First-principles data

r2SCAN meta-GGA predicts that AgInAl<sub>2</sub>Te<sub>4</sub> (I-4, #82) (remark: doubtful: it relaxed to a cell whose proportions differ from the given one's by over 8%) has a volume of the unit cell (Z = 2) of 511.8 Å³ and a volume per atom of 31.99 Å³.